When Mn3 Se4 Te2 [P3m1, trigonal] is calculated with PBEsol+DMFT, the largest paramagnetic-state d-shell local moment at long times is 3.247 μB and the largest unscreened (instantaneous) d-shell local moment is 3.469 μB.

We ran PBEsol+DMFT on Co1 Ir2 Rh1 Y2 [C2/m, monoclinic] and found that its largest paramagnetic-state d-shell local moment at long times is 0.459 μB, its largest unscreened (instantaneous) d-shell local moment is 1.552 μB and its quasiparticle mass renormalisation is 1.314.

When Al2 Ni1 Pt1 [P4/mmm, tetragonal] (ordered, space group P4/mmm, 67% unlike pairs) is calculated with PBEsol+DMFT, the largest paramagnetic-state d-shell local moment at long times is 0.051 μB, the largest unscreened (instantaneous) d-shell local moment is 0.947 μB and the quasiparticle mass renormalisation is 1.123.

When Cr4 Fe3 Ni1 [P4̄m2, tetragonal] is calculated with PBEsol+DMFT, the largest paramagnetic-state d-shell local moment at long times is 0.510 μB, the largest unscreened (instantaneous) d-shell local moment is 2.019 μB and the quasiparticle mass renormalisation is 1.555.

We ran PBEsol+DMFT on Ga1 P1 Pd2 Sr1 [I4mm, tetragonal] and found that its largest paramagnetic-state d-shell local moment at long times is 0.015 μB, its largest unscreened (instantaneous) d-shell local moment is 0.692 μB and its quasiparticle mass renormalisation is 1.014.

When LaCuO3 [R-3c] (+2.4% uniaxial strain along [11-20]) is calculated with PBEsol+DMFT, the largest paramagnetic-state d-shell local moment at long times is 0.113 μB, the largest unscreened (instantaneous) d-shell local moment is 0.939 μB and the quasiparticle mass renormalisation is 1.322.

When Ba2 Ni3 O2 Sb2 [I4/mmm, tetragonal] is calculated with PBEsol+DMFT, the largest paramagnetic-state d-shell local moment at long times is 0.759 μB, the largest unscreened (instantaneous) d-shell local moment is 1.154 μB and the quasiparticle mass renormalisation is 2.630.

We ran PBEsol+DMFT on Lu1 N1 Ni1 Si1 [P4/nmm, tetragonal] and found that its largest paramagnetic-state d-shell local moment at long times is 0.057 μB, its largest unscreened (instantaneous) d-shell local moment is 0.974 μB and its quasiparticle mass renormalisation is 1.121.

We ran PBEsol+DMFT on Li1 Ni5 [P6̄2m, hexagonal] and found that its largest paramagnetic-state d-shell local moment at long times is 0.329 μB, its largest unscreened (instantaneous) d-shell local moment is 1.021 μB and its quasiparticle mass renormalisation is 2.256.

When Cu2 Mg1 N4 W1 [I4̄2m, tetragonal] ([100] axis strained uniaxially by -1.5%) is calculated with PBEsol+DMFT, the largest paramagnetic-state d-shell local moment at long times is 0.026 μB, the largest unscreened (instantaneous) d-shell local moment is 0.489 μB and the quasiparticle mass renormalisation is 1.014.

We ran PBEsol+DMFT on a neutral iron-on-yttrium antisite defect in C4 Fe1 Y2 [Ibam, orthorhombic] (supercell of 28 atoms) and found that its largest paramagnetic-state d-shell local moment at long times is 2.249 μB and its largest unscreened (instantaneous) d-shell local moment is 2.600 μB.

When Al5 Ir2 Rh3 [P4/mmm, tetragonal] is calculated with PBEsol+DMFT, the largest paramagnetic-state d-shell local moment at long times is 0.054 μB, the largest unscreened (instantaneous) d-shell local moment is 1.115 μB and the quasiparticle mass renormalisation is 1.060.

When manganese replacing cobalt in Co1 V1 [Pm3̄m, cubic] (1 in every 16 substituted) is calculated with PBEsol+DMFT, the largest paramagnetic-state d-shell local moment at long times is 0.902 μB and the largest unscreened (instantaneous) d-shell local moment is 1.984 μB.

When C2 Ga1 In1 Mn6 [Fm3̄m, cubic] ([001] axis strained uniaxially by -2%) is calculated with PBEsol+DMFT, the largest paramagnetic-state d-shell local moment at long times is 2.605 μB and the largest unscreened (instantaneous) d-shell local moment is 3.039 μB.

When InMn2Rh3 [P4/mmm] is calculated with PBEsol+DMFT, the largest paramagnetic-state d-shell local moment at long times is 3.926 μB and the largest unscreened (instantaneous) d-shell local moment is 4.037 μB.

When Bi3 Cd2 Mn1 S6 [C2/m, monoclinic] is calculated with PBEsol+DMFT (remark: not the ground state), the largest paramagnetic-state d-shell local moment at long times is 2.998 μB and the largest unscreened (instantaneous) d-shell local moment is 3.252 μB.

We ran PBEsol+DMFT on RuCoCu2Al4 [P4mm] and found that its largest paramagnetic-state d-shell local moment at long times is 0.218 μB and its largest unscreened (instantaneous) d-shell local moment is 1.336 μB.

When gallium replacing nickel (next to 8 Al, 5 Ni and 1 Ru) in Al6 Co2 Ni3 Ru1 [Pmm2, orthorhombic] (1 in every 6 substituted) is calculated with PBEsol+DMFT, the largest paramagnetic-state d-shell local moment at long times is 0.327 μB and the largest unscreened (instantaneous) d-shell local moment is 1.356 μB.

We ran PBEsol+DMFT on Co2 Fe1 Ti2 [Immm, orthorhombic] ([001] axis strained uniaxially by -1%) and found that its largest paramagnetic-state d-shell local moment at long times is 1.043 μB, its largest unscreened (instantaneous) d-shell local moment is 2.010 μB and its quasiparticle mass renormalisation is 1.887.

When W2Mo2SeTe7 [Cm] (-1% biaxial strain in the (100) plane) is calculated with PBEsol+DMFT, the largest paramagnetic-state d-shell local moment at long times is 0.071 μB and the largest unscreened (instantaneous) d-shell local moment is 1.774 μB.

We ran PBEsol+DMFT on Cl substituting for O (site 9 of 9) in Ba2V3O9 [P21] (1 in 18) and found that its largest paramagnetic-state d-shell local moment at long times is 1.912 μB and its largest unscreened (instantaneous) d-shell local moment is 2.165 μB.

When Al1 C2 Ti1 W2 [P6₃/mmc, hexagonal] is calculated with PBEsol+DMFT, the largest paramagnetic-state d-shell local moment at long times is 0.068 μB, the largest unscreened (instantaneous) d-shell local moment is 1.513 μB and the quasiparticle mass renormalisation is 1.011.

When Cr1 Se4 Te2 W2 [P3m1, trigonal] (external pressure of 8 GPa) is calculated with PBEsol+DMFT, the largest paramagnetic-state d-shell local moment at long times is 0.087 μB and the largest unscreened (instantaneous) d-shell local moment is 2.056 μB.

We ran PBEsol+DMFT on sulvanite-type copper vanadium telluride [P4̄3m, cubic] and found that its largest paramagnetic-state d-shell local moment at long times is 0.000 μB and its largest unscreened (instantaneous) d-shell local moment is 1.889 μB.

When tungsten replacing molybdenum in Mo1 Ni2 Ru2 [I4mm, tetragonal] (1 in every 5 substituted) is calculated with PBEsol+DMFT, the largest paramagnetic-state d-shell local moment at long times is 0.260 μB and the largest unscreened (instantaneous) d-shell local moment is 1.759 μB.

When H6 Na1 Ru1 Y1 [F4̄3m, cubic] is calculated with PBEsol+DMFT, the largest paramagnetic-state d-shell local moment at long times is 0.000 μB and the largest unscreened (instantaneous) d-shell local moment is 1.278 μB.

When Ag3 Fe2 Ir1 Ni1 [Cm, monoclinic] is calculated with PBEsol+DMFT, the largest paramagnetic-state d-shell local moment at long times is 2.705 μB and the largest unscreened (instantaneous) d-shell local moment is 2.853 μB.

We ran PBEsol+DMFT on Fe2Mn [Cmcm] and found that its largest paramagnetic-state d-shell local moment at long times is 0.652 μB, its largest unscreened (instantaneous) d-shell local moment is 2.137 μB and its quasiparticle mass renormalisation is 1.811.

When Ag1 Al5 Ni2 [P2, monoclinic] is calculated with PBEsol+DMFT, the largest paramagnetic-state d-shell local moment at long times is 0.037 μB, the largest unscreened (instantaneous) d-shell local moment is 0.963 μB and the quasiparticle mass renormalisation is 1.104.

When MgCrSi4O10 [P4/ncc] is calculated with PBEsol+DMFT, the largest paramagnetic-state d-shell local moment at long times is 3.913 μB and the largest unscreened (instantaneous) d-shell local moment is 3.966 μB.

We ran PBEsol+DMFT on Co3 Ir1 P4 Ti4 [P4̄3m, cubic] and found that its largest paramagnetic-state d-shell local moment at long times is 0.000 μB and its largest unscreened (instantaneous) d-shell local moment is 1.571 μB.

We ran PBEsol+DMFT on C4 Cr1 Nb2 Zr1 [C2/m, monoclinic] and found that its largest paramagnetic-state d-shell local moment at long times is 1.507 μB and its largest unscreened (instantaneous) d-shell local moment is 2.340 μB.